First-principles data

1. orthorhombic Al8 Co1 Hf2 (Cmmm, no. 65): SOGGA mean density of states in a window of roughly ±0.4 eV centred on E_F 0.376 states/eV per atom